Computed values

Q: What does r2SCAN give for Pd2InSb in P21/c?
A: The occupation n_4d per Pd atom is 9.3, the palladium 4d band centre (filled states only, Fermi level at zero) is -3.51 eV, the occupation n_5s per In atom is 1.2, the indium 5s band centre (filled states only, Fermi level at zero) is -5.74 eV, the occupation n_5p per In atom is 1.9 and the indium 5p band centre (filled states only, Fermi level at zero) is -3.36 eV.